compound  space group  case  theory  remark  result
hexagonal Na$_{2}$Se$_{2}$  P6$_{3}$/mmc  p-type carriers  r²SCAN with spin–orbit coupling  The undoped crystal's own electrons and holes change the coefficient by 10 μV/K or more up to 10¹⁸ per cm³ at 600 K and up to 10¹⁹ at 900 K, and the second set's often at heavier doping and lower temperature too. Those values, of which some even have their sign reversed, hang on the gap, and on giving electrons and holes the same relaxation time. r2SCAN usually makes a gap too narrow. HSE06 gives these bands a gap of 1.27 eV  peak thermoelectric power factor per relaxation time at 300 K for a thermopower magnitude of 100 μV/K or more 13 ×10¹⁰ W/(m K² s)
monoclinic AsSe$_{2}$  C2/m  conduction electrons  r²SCAN with spin–orbit coupling  The undoped crystal's own electrons and holes change the coefficient by 10 μV/K or more up to 10¹⁹ per cm³ at 900 K, and the second set's often at heavier doping and lower temperature too. Those values hang on the gap, and on giving electrons and holes the same relaxation time. r2SCAN usually makes a gap too narrow. HSE06 gives these bands a gap of 1.08 eV  peak thermoelectric power factor per relaxation time at 300 K for a thermopower magnitude of 100 μV/K or more 5.4 ×10¹⁰ W/(m K² s); peak thermoelectric power factor per relaxation time at 600 K for a thermopower magnitude of 100 μV/K or more 17 ×10¹⁰ W/(m K² s)
monoclinic SnCdSbP  Cc  p-type carriers  r²SCAN with spin–orbit coupling  The undoped crystal's own electrons and holes change the coefficient by 10 μV/K or more up to 10¹⁸ per cm³ at 600 K and up to 10¹⁹ at 900 K, and the second set's often at heavier doping and lower temperature too. Those values, of which some even have their sign reversed, hang on the gap, and on giving electrons and holes the same relaxation time. r2SCAN usually makes a gap too narrow. HSE06 gives these bands a gap of 0.56 eV  max. power factor/τ (T = 300 K) 6.3 ×10¹⁰ W/(m K² s); max. power factor/τ (T = 600 K) 23 ×10¹⁰ W/(m K² s); max. power factor/τ (T = 900 K) 43 ×10¹⁰ W/(m K² s)
monoclinic TaAlS$_{4}$  P2/m  p-type carriers  r²SCAN with spin–orbit coupling  The undoped crystal's own electrons and holes change the coefficient by 10 μV/K or more up to 10¹⁸ per cm³ at 300 K, up to 10²⁰ at 600 K and up to 10²⁰ at 900 K, and the second set's often at heavier doping and lower temperature too. Those values, of which some even have their sign reversed, hang on the gap, and on giving electrons and holes the same relaxation time. r2SCAN usually makes a gap too narrow. HSE06 gives these bands a gap of 0.55 eV  max. power factor/τ (T = 300 K) 12 ×10¹⁰ W/(m K² s); max. power factor/τ (T = 600 K) 40 ×10¹⁰ W/(m K² s); max. power factor/τ (T = 900 K) 68 ×10¹⁰ W/(m K² s)
BeCdSn2As4  I-42m  holes  r²SCAN with spin–orbit coupling  The undoped crystal's own electrons and holes change the coefficient by 10 μV/K or more up to 10¹⁹ per cm³ at 600 K and up to 10²⁰ at 900 K, and the second set's often at heavier doping and lower temperature too. Those values, of which some even have their sign reversed, hang on the gap, and on giving electrons and holes the same relaxation time. r2SCAN usually makes a gap too narrow. HSE06 gives these bands a gap of 0.60 eV  max. power factor/τ (T = 300 K) 8.2 ×10¹⁰ W/(m K² s); max. power factor/τ (T = 600 K) 29 ×10¹⁰ W/(m K² s); max. power factor/τ (T = 900 K) 53 ×10¹⁰ W/(m K² s)
monoclinic AlCuTe$_{2}$  Pm  conduction electrons  r²SCAN with spin–orbit coupling  The undoped crystal's own electrons and holes change the coefficient by 10 μV/K or more up to 10¹⁸ per cm³ at 900 K, and the second set's often at heavier doping and lower temperature too. Those values hang on the gap, and on giving electrons and holes the same relaxation time. r2SCAN usually makes a gap too narrow. HSE06 gives these bands a gap of 1.30 eV  peak thermoelectric power factor per relaxation time at 300 K for a thermopower magnitude of 100 μV/K or more 7.1 ×10¹⁰ W/(m K² s); peak thermoelectric power factor per relaxation time at 600 K for a thermopower magnitude of 100 μV/K or more 26 ×10¹⁰ W/(m K² s)
SrYAl3O7  Cmm2  electrons  HSE06 with spin–orbit coupling  -  max. power factor/τ (T = 300 K) 2.8 ×10¹⁰ W/(m K² s); max. power factor/τ (T = 600 K) 7.6 ×10¹⁰ W/(m K² s); max. power factor/τ (T = 900 K) 14 ×10¹⁰ W/(m K² s)
orthorhombic NbAgK$_{2}$S$_{4}$  Fddd  p-type carriers  HSE06 with spin–orbit coupling  -  max. power factor/τ (T = 300 K) 10 ×10¹⁰ W/(m K² s); max. power factor/τ (T = 600 K) 24 ×10¹⁰ W/(m K² s); max. power factor/τ (T = 900 K) 35 ×10¹⁰ W/(m K² s)
orthorhombic ZrCuKS$_{3}$  Cmcm  conduction electrons  r²SCAN with spin–orbit coupling  The undoped crystal's own electrons and holes change the coefficient by 10 μV/K or more up to 10¹⁹ per cm³ at 900 K, and the second set's often at heavier doping and lower temperature too. Those values hang on the gap, and on giving electrons and holes the same relaxation time. r2SCAN usually makes a gap too narrow. HSE06 gives these bands a gap of 1.49 eV  max. power factor/τ (T = 300 K) 22 ×10¹⁰ W/(m K² s); max. power factor/τ (T = 600 K) 41 ×10¹⁰ W/(m K² s); max. power factor/τ (T = 900 K) 52 ×10¹⁰ W/(m K² s)
orthorhombic IrSbS  Pca2$_{1}$  conduction electrons  HSE06 with spin–orbit coupling  -  peak thermoelectric power factor per relaxation time at 300 K for a thermopower magnitude of 100 μV/K or more 3.2 ×10¹⁰ W/(m K² s); peak thermoelectric power factor per relaxation time at 600 K for a thermopower magnitude of 100 μV/K or more 8.5 ×10¹⁰ W/(m K² s)
tetragonal Bi$_{2}$SmO$_{4}$Cl  P4/mmm  p-type carriers  HSE06  -  max. power factor/τ (T = 300 K) 10 ×10¹⁰ W/(m K² s); max. power factor/τ (T = 600 K) 30 ×10¹⁰ W/(m K² s); max. power factor/τ (T = 900 K) 48 ×10¹⁰ W/(m K² s)
In2Se3  Imm2  holes  HSE06 with spin–orbit coupling  -  max. power factor/τ (T = 300 K) 11 ×10¹⁰ W/(m K² s); max. power factor/τ (T = 600 K) 21 ×10¹⁰ W/(m K² s); max. power factor/τ (T = 900 K) 28 ×10¹⁰ W/(m K² s)
chalcopyrite CdSiAs$_{2}$  I-42d  conduction electrons  r²SCAN with spin–orbit coupling  -  peak thermoelectric power factor per relaxation time at 300 K for a thermopower magnitude of 100 μV/K or more 1.1 ×10¹⁰ W/(m K² s)
monoclinic ScAgSrS$_{3}$  P2$_{1}$/m  p-type carriers  r²SCAN with spin–orbit coupling  The undoped crystal's own electrons and holes change the coefficient by 10 μV/K or more up to 10¹⁸ per cm³ at 900 K, and the second set's often at heavier doping and lower temperature too. Those values hang on the gap, and on giving electrons and holes the same relaxation time. r2SCAN usually makes a gap too narrow. HSE06 gives these bands a gap of 1.61 eV  max. power factor/τ (T = 300 K) 6.9 ×10¹⁰ W/(m K² s); max. power factor/τ (T = 600 K) 14 ×10¹⁰ W/(m K² s); max. power factor/τ (T = 900 K) 19 ×10¹⁰ W/(m K² s)
orthorhombic ZnCd$_{2}$Se$_{3}$  Imm2  p-type carriers  r²SCAN with spin–orbit coupling  -  max. power factor/τ (T = 300 K) 6.8 ×10¹⁰ W/(m K² s); max. power factor/τ (T = 600 K) 26 ×10¹⁰ W/(m K² s); max. power factor/τ (T = 900 K) 50 ×10¹⁰ W/(m K² s)
Na2CdSn  P63/mmc  holes  HSE06 with spin–orbit coupling  -  max. power factor/τ (T = 300 K) 6.1 ×10¹⁰ W/(m K² s); max. power factor/τ (T = 600 K) 19 ×10¹⁰ W/(m K² s); max. power factor/τ (T = 900 K) 35 ×10¹⁰ W/(m K² s)
GeRuS  Pmn21  holes  r²SCAN with spin–orbit coupling  The undoped crystal's own electrons and holes change the coefficient by 10 μV/K or more up to 10¹⁸ per cm³ at 600 K and up to 10¹⁹ at 900 K, and the second set's often at heavier doping and lower temperature too. Those values, of which some even have their sign reversed, hang on the gap, and on giving electrons and holes the same relaxation time. r2SCAN usually makes a gap too narrow. HSE06 gives these bands a gap of 1.34 eV  max. power factor/τ (T = 300 K) 8.1 ×10¹⁰ W/(m K² s); max. power factor/τ (T = 600 K) 19 ×10¹⁰ W/(m K² s); max. power factor/τ (T = 900 K) 29 ×10¹⁰ W/(m K² s)
orthorhombic CrMgO$_{4}$  Cmcm  p-type carriers  r²SCAN with spin–orbit coupling  -  max. power factor/τ (T = 300 K) 11 ×10¹⁰ W/(m K² s); max. power factor/τ (T = 600 K) 31 ×10¹⁰ W/(m K² s); max. power factor/τ (T = 900 K) 41 ×10¹⁰ W/(m K² s)
skippenite (Bi2TeSe2)  R-3m  electrons  HSE06 with spin–orbit coupling  -  peak thermoelectric power factor per relaxation time at 600 K for a thermopower magnitude of 100 μV/K or more 5.7 ×10¹⁰ W/(m K² s); peak thermoelectric power factor per relaxation time at 900 K for a thermopower magnitude of 100 μV/K or more 12 ×10¹⁰ W/(m K² s)
tetragonal GaZn$_{2}$AgSe$_{4}$  I-42m  conduction electrons  HSE06 with spin–orbit coupling  -  max. power factor/τ (T = 300 K) 1.4 ×10¹⁰ W/(m K² s); max. power factor/τ (T = 600 K) 3.9 ×10¹⁰ W/(m K² s); max. power factor/τ (T = 900 K) 7.0 ×10¹⁰ W/(m K² s)
monoclinic AlBaLiF$_{6}$  P2$_{1}$/c  conduction electrons  HSE06 with spin–orbit coupling  -  max. power factor/τ (T = 300 K) 3.1 ×10¹⁰ W/(m K² s); max. power factor/τ (T = 600 K) 8.6 ×10¹⁰ W/(m K² s); max. power factor/τ (T = 900 K) 15 ×10¹⁰ W/(m K² s)
HgZnSe2  I-42d  electrons  r²SCAN with spin–orbit coupling  The undoped crystal's own electrons and holes change the coefficient by 10 μV/K or more up to 10¹⁸ per cm³ at 900 K, and the second set's often at heavier doping and lower temperature too. Those values hang on the gap, and on giving electrons and holes the same relaxation time. r2SCAN usually makes a gap too narrow. HSE06 gives these bands a gap of 0.92 eV  max. power factor/τ (T = 300 K) 0.82 ×10¹⁰ W/(m K² s); max. power factor/τ (T = 600 K) 2.3 ×10¹⁰ W/(m K² s); max. power factor/τ (T = 900 K) 4.4 ×10¹⁰ W/(m K² s)
CaHfGe2O7  C2  electrons  r²SCAN with spin–orbit coupling  -  max. power factor/τ (T = 300 K) 2.8 ×10¹⁰ W/(m K² s); max. power factor/τ (T = 600 K) 7.6 ×10¹⁰ W/(m K² s); max. power factor/τ (T = 900 K) 13 ×10¹⁰ W/(m K² s)
orthorhombic Bi$_{2}$SiO$_{5}$  Cmc2$_{1}$  conduction electrons  r²SCAN with spin–orbit coupling  -  max. power factor/τ (T = 300 K) 5.3 ×10¹⁰ W/(m K² s); max. power factor/τ (T = 600 K) 13 ×10¹⁰ W/(m K² s); max. power factor/τ (T = 900 K) 19 ×10¹⁰ W/(m K² s)
orthorhombic SnCuBiS$_{4}$  Imma  conduction electrons  HSE06 with spin–orbit coupling  -  peak thermoelectric power factor per relaxation time at 300 K for a thermopower magnitude of 100 μV/K or more 2.1 ×10¹⁰ W/(m K² s); peak thermoelectric power factor per relaxation time at 600 K for a thermopower magnitude of 100 μV/K or more 9.9 ×10¹⁰ W/(m K² s)
LiSr2Ge3  Fmmm  holes  r²SCAN with spin–orbit coupling  The undoped crystal's own electrons and holes change the coefficient by 10 μV/K or more up to 10²⁰ per cm³ at 300 K, up to 10²¹ at 600 K and up to 10²¹ at 900 K, and the second set's often at heavier doping and lower temperature too. Those values, of which some even have their sign reversed, hang on the overlap, and on giving electrons and holes the same relaxation time. r2SCAN can close a real gap. HSE06 gives these bands no gap  max. power factor/τ (T = 300 K) 0.36 ×10¹⁰ W/(m K² s); max. power factor/τ (T = 600 K) 0.61 ×10¹⁰ W/(m K² s); max. power factor/τ (T = 900 K) 0.47 ×10¹⁰ W/(m K² s)
orthorhombic Sn$_{2}$Ti$_{3}$O$_{10}$  Cmm2  conduction electrons  HSE06 with spin–orbit coupling  -  max. power factor/τ (T = 300 K) 4.4 ×10¹⁰ W/(m K² s); max. power factor/τ (T = 600 K) 10 ×10¹⁰ W/(m K² s); max. power factor/τ (T = 900 K) 18 ×10¹⁰ W/(m K² s)
triclinic V$_{2}$Bi$_{4}$O$_{11}$  P-1  conduction electrons  r²SCAN with spin–orbit coupling  -  max. power factor/τ (T = 300 K) 10 ×10¹⁰ W/(m K² s); max. power factor/τ (T = 600 K) 19 ×10¹⁰ W/(m K² s); max. power factor/τ (T = 900 K) 20 ×10¹⁰ W/(m K² s)
rock-salt BaTe  -  p-type carriers  HSE06 with spin–orbit coupling  -  peak thermoelectric power factor per relaxation time at 600 K for a thermopower magnitude of 100 μV/K or more 21 ×10¹⁰ W/(m K² s)
YOF  Fddd  electrons  r²SCAN with spin–orbit coupling  -  max. power factor/τ (T = 300 K) 3.1 ×10¹⁰ W/(m K² s); max. power factor/τ (T = 600 K) 8.6 ×10¹⁰ W/(m K² s); max. power factor/τ (T = 900 K) 16 ×10¹⁰ W/(m K² s)
rhombohedral ordered Ca$_{2}$Ge$_{0.5}$Si$_{0.5}$  R-3m  conduction electrons  r²SCAN with spin–orbit coupling  The undoped crystal's own electrons and holes change the coefficient by 10 μV/K or more up to 10¹⁸ per cm³ at 600 K and up to 10¹⁹ at 900 K, and the second set's often at heavier doping and lower temperature too. Those values hang on the gap, and on giving electrons and holes the same relaxation time. r2SCAN usually makes a gap too narrow  max. power factor/τ (T = 300 K) 8.0 ×10¹⁰ W/(m K² s); max. power factor/τ (T = 600 K) 22 ×10¹⁰ W/(m K² s); max. power factor/τ (T = 900 K) 40 ×10¹⁰ W/(m K² s)
orthorhombic SnSr$_{2}$Se$_{3}$  Immm  p-type carriers  r²SCAN with spin–orbit coupling  -  max. power factor/τ (T = 300 K) 43 ×10¹⁰ W/(m K² s); max. power factor/τ (T = 600 K) 72 ×10¹⁰ W/(m K² s); max. power factor/τ (T = 900 K) 82 ×10¹⁰ W/(m K² s)